Computed values

At the r2SCAN level, La₃HfPd₁₂ (P4/mmm) shows a La-5d N(E_F) per eV per La atom of 0.30, a La-4f N(E_F) per eV per La atom of 0.029, a Hf-5d N(E_F) per eV per Hf atom of 0.31 and a Pd-4d N(E_F) per eV per Pd atom of 0.043.
At the r2SCAN level, Pd₃Ga₇ (Im3̄m) shows a Pd-4d N(E_F) per eV per Pd atom of 0.085, a Ga-4s N(E_F) per eV per Ga atom of 0.051 and a Ga-4p N(E_F) per eV per Ga atom of 0.19.
According to r2SCAN, Ti₄V₂Mo₅ (P1̄) has a Ti-3d N(E_F) per eV per Ti atom of 1.08, a V-3d N(E_F) per eV per V atom of 1.09 and a Mo-4d N(E_F) per eV per Mo atom of 0.58.
According to r2SCAN, Hf₃FeSi₃ (C2/m) has a Hf-5d N(E_F) per eV per Hf atom of 0.49, a Fe-3d N(E_F) per eV per Fe atom of 0.90 and a Si-3p N(E_F) per eV per Si atom of 0.092.
At the r2SCAN level, Sr₈Sc (I4/mmm) shows a Sc-3d N(E_F) per eV per Sc atom of 1.40 and a Sr-4d N(E_F) per eV per Sr atom of 0.83.
At the r2SCAN level, WCrRh₆ (P6̄m2) shows a W-5d N(E_F) per eV per W atom of 0.36, a Cr-3d N(E_F) per eV per Cr atom of 1.10 and a Rh-4d N(E_F) per eV per Rh atom of 0.82.
At the r2SCAN level, Y8C3Se3S (R-3m) shows an Y-4d N(E_F) per eV per Y atom of 0.52, a C-2p N(E_F) per eV per C atom of 0.091, a Se-4p N(E_F) per eV per Se atom of 0.050 and a S-3p N(E_F) per eV per S atom of 0.010.
At the r2SCAN level, Hf₂TiNbC₄ (P2/m) shows a Hf-5d N(E_F) per eV per Hf atom of 0.16, a Ti-3d N(E_F) per eV per Ti atom of 0.32, a Nb-4d N(E_F) per eV per Nb atom of 0.35 and a C-2p N(E_F) per eV per C atom of 0.15.
According to r2SCAN, CaCuAl₂ (Cmcm) has a Ca-3d N(E_F) per eV per Ca atom of 0.41, a Cu-3d N(E_F) per eV per Cu atom of 0.059 and an Al-3p N(E_F) per eV per Al atom of 0.34.
At the r2SCAN level, CrPd₁₂Ag₃ (P4/mmm) shows a Cr-3d N(E_F) per eV per Cr atom of 1.46, a Pd-4d N(E_F) per eV per Pd atom of 1.34 and an Ag-4d N(E_F) per eV per Ag atom of 0.084.
According to r2SCAN, Ca₆Pt₃Ag (P2₁/m) has a Ca-3d N(E_F) per eV per Ca atom of 0.36, a Pt-5d N(E_F) per eV per Pt atom of 0.095 and an Ag-4d N(E_F) per eV per Ag atom of 0.031.
According to r2SCAN+rVV10, Y₃CTe₂ (Immm) has an Y-4d N(E_F) per eV per Y atom of 0.61, a C-2p N(E_F) per eV per C atom of 0.085, a Te-5s N(E_F) per eV per Te atom of 0.004 and a Te-5p N(E_F) per eV per Te atom of 0.075.
According to r2SCAN, CaIrAs (I41md) has a Ca-3d N(E_F) per eV per Ca atom of 0.21, an Ir-5d N(E_F) per eV per Ir atom of 0.61, an As-4s N(E_F) per eV per As atom of 0.021 and an As-4p N(E_F) per eV per As atom of 0.39.
At the r2SCAN level, ScHf2Ga9 (P4/mmm) shows a Sc-3d N(E_F) per eV per Sc atom of 0.34, a Hf-5d N(E_F) per eV per Hf atom of 0.39, a Ga-4s N(E_F) per eV per Ga atom of 0.082 and a Ga-4p N(E_F) per eV per Ga atom of 0.16.
According to r2SCAN, Mn₂CoSi (Pmmm) has a Mn-3d N(E_F) per eV per Mn atom of 0.48, a Co-3d N(E_F) per eV per Co atom of 0.26 and a Si-3p N(E_F) per eV per Si atom of 0.12.
At the r2SCAN level, Ca₂Ir₂ZnAl₃ (Cm) shows a Ca-3d N(E_F) per eV per Ca atom of 0.31, an Ir-5d N(E_F) per eV per Ir atom of 0.38, a Zn-3d N(E_F) per eV per Zn atom of 0.016 and an Al-3p N(E_F) per eV per Al atom of 0.56.
At the r2SCAN level, Y₂RuPdC (P4/mmm) shows an Y-4d N(E_F) per eV per Y atom of 0.45, a Ru-4d N(E_F) per eV per Ru atom of 0.70, a Pd-4d N(E_F) per eV per Pd atom of 0.31 and a C-2p N(E_F) per eV per C atom of 0.22.
At the r2SCAN level, La2MgRh3Ga4 (P-4m2) shows a La-5d N(E_F) per eV per La atom of 0.84, a La-4f N(E_F) per eV per La atom of 0.11, a Rh-4d N(E_F) per eV per Rh atom of 0.63, a Ga-4s N(E_F) per eV per Ga atom of 0.055 and a Ga-4p N(E_F) per eV per Ga atom of 0.68.
At the r2SCAN level, Sc₂Pt₂GaGe₃ (Cm) shows a Sc-3d N(E_F) per eV per Sc atom of 0.36, a Pt-5d N(E_F) per eV per Pt atom of 0.12, a Ga-4s N(E_F) per eV per Ga atom of 0.040, a Ga-4p N(E_F) per eV per Ga atom of 0.18, a Ge-4s N(E_F) per eV per Ge atom of 0.018 and a Ge-4p N(E_F) per eV per Ge atom of 0.14.
According to r2SCAN, CoZnSn (Pnma) has a Co-3d N(E_F) per eV per Co atom of 1.08, a Zn-3d N(E_F) per eV per Zn atom of 0.014, a Sn-5s N(E_F) per eV per Sn atom of 0.039 and a Sn-5p N(E_F) per eV per Sn atom of 0.34.
According to r2SCAN, PuZrAs₂ (R3̄m) has a Pu-6d N(E_F) per eV per Pu atom of 0.040, a Pu-5f N(E_F) per eV per Pu atom of 0.46, a Zr-4d N(E_F) per eV per Zr atom of 0.15, an As-4s N(E_F) per eV per As atom of 0.001 and an As-4p N(E_F) per eV per As atom of 0.023.
At the r2SCAN level, Ni₄RhCu₄ (I4/mmm) shows a Ni-3d N(E_F) per eV per Ni atom of 1.35, a Rh-4d N(E_F) per eV per Rh atom of 1.61 and a Cu-3d N(E_F) per eV per Cu atom of 0.22.
According to r2SCAN, PdAl₂ (Pnma) has a Pd-4d N(E_F) per eV per Pd atom of 0.15 and an Al-3p N(E_F) per eV per Al atom of 0.16.
According to r2SCAN, FeRh₂Zn (P4/mmm) has a Fe-3d N(E_F) per eV per Fe atom of 0.10, a Rh-4d N(E_F) per eV per Rh atom of 0.25 and a Zn-3d N(E_F) per eV per Zn atom of 0.011.
At the r2SCAN level, La₂Ni₃PtGe₄ (P4̄m2) shows a La-5d N(E_F) per eV per La atom of 0.59, a La-4f N(E_F) per eV per La atom of 0.083, a Ni-3d N(E_F) per eV per Ni atom of 0.60, a Pt-5d N(E_F) per eV per Pt atom of 0.43, a Ge-4s N(E_F) per eV per Ge atom of 0.041 and a Ge-4p N(E_F) per eV per Ge atom of 0.33.
According to r2SCAN, Mg2MnCr3S8 (R-3m) has a Mn-3d N(E_F) per eV per Mn atom of 0.82, a Cr-3d N(E_F) per eV per Cr atom of 0.058 and a S-3p N(E_F) per eV per S atom of 0.21.
According to r2SCAN, YFeAl (Amm2) has an Y-4d N(E_F) per eV per Y atom of 0.61, a Fe-3d N(E_F) per eV per Fe atom of 0.59 and an Al-3p N(E_F) per eV per Al atom of 0.27.
According to r2SCAN+U, TlCuHg₂F₈ (P1̄) has a Tl-6s N(E_F) per eV per Tl atom of 0.33, a Tl-6p N(E_F) per eV per Tl atom of 0.015, a Cu-3d N(E_F) per eV per Cu atom of 0.006, a Hg-5d N(E_F) per eV per Hg atom of 0.002 and a F-2p N(E_F) per eV per F atom of 0.027.
At the r2SCAN+rVV10 level, Bi₂Cu₂InO₄Se₂ (I4/mmm) shows a Bi-6s N(E_F) per eV per Bi atom of 0.023, a Bi-6p N(E_F) per eV per Bi atom of 0.024, a Cu-3d N(E_F) per eV per Cu atom of 0.37, an In-5s N(E_F) per eV per In atom of 0.00, an In-5p N(E_F) per eV per In atom of 0.001 and an O-2p N(E_F) per eV per O atom of 0.020.
According to r2SCAN, ZrNi₂Ga₅ (I4/mmm) has a Zr-4d N(E_F) per eV per Zr atom of 0.60, a Ni-3d N(E_F) per eV per Ni atom of 0.46, a Ga-4s N(E_F) per eV per Ga atom of 0.026 and a Ga-4p N(E_F) per eV per Ga atom of 0.15.
At the r2SCAN level, La₂AuGa₄Al₃ (P4̄m2) shows a La-5d N(E_F) per eV per La atom of 0.32, a La-4f N(E_F) per eV per La atom of 0.10, an Au-5d N(E_F) per eV per Au atom of 0.056, a Ga-4s N(E_F) per eV per Ga atom of 0.036, a Ga-4p N(E_F) per eV per Ga atom of 0.18 and an Al-3p N(E_F) per eV per Al atom of 0.11.
According to r2SCAN, VMnCo₄Si₂ (R3̄m) has a V-3d N(E_F) per eV per V atom of 1.38, a Mn-3d N(E_F) per eV per Mn atom of 0.35, a Co-3d N(E_F) per eV per Co atom of 0.29 and a Si-3p N(E_F) per eV per Si atom of 0.17.